Calculated properties

Ta2CrMn (P4/mmm) was studied in SevenNet-0 (machine-learned potential), where its VRH shear modulus G equals 33.97 GPa, its E_Hill equals 97.33 GPa, its C11 equals 366.3 GPa, its C12 equals 178.9 GPa, its C13 equals 178.4 GPa and its C33 equals 363.9 GPa.
Bi(SO4)F (Pnma) was studied in r²SCAN, where its 6s orbital population per Bi atom (occupied states) equals 1.9, its VBM-referenced center of mass of the occupied Bi 6s partial DOS equals -7.65 eV, its 6p orbital population per Bi atom (occupied states) equals 1.1, its VBM-referenced center of mass of the occupied Bi 6p partial DOS equals -5.16 eV, its 3p orbital population per S atom (occupied states) equals 1.2 and its VBM-referenced center of mass of the occupied S 3p partial DOS equals -6.23 eV.